First-principles data

crystal	space group	method	conventional cell volume [Å³]	number of formula units Z
SnTiMoTe6	Cm	rev-vdW-DF2	492.9	2